DFT results

Within rigid-ion Morse (force field), ilmenite-type zinc metasilicate is found to have a total energy with respect to the Cm structure of -91.17 meV/atom.